{"compound": "C15 CaPd2", "method": "PBEsol", "ΔE_f [eV atom⁻¹]": -0.68}
{"compound": "Sc3RuC4", "space_group": "Immm", "method": "r²SCAN", "ΔE_f [eV atom⁻¹]": -0.59}